Si2SeS in P1 was studied in HSE06 hybrid DFT (remark: doubtful: it includes the strain energy of another functional's geometry), where its energy of mixing from SiSe and SiS in the Cmc21 structure equals 0.358 meV/atom.